At the r2SCAN with independent particles and HSE06's gap, where absorption reaches 1 per μm level, alpha-bismuth sesquioxide (space group P21/c) (using the r²SCAN-relaxed structure) (remark: by direct transitions alone, 0.26 eV above the indirect gap) shows a calculated Eg (optical) of 3.62 eV. Experimentally, it has a band gap of 2.8 eV (approximate).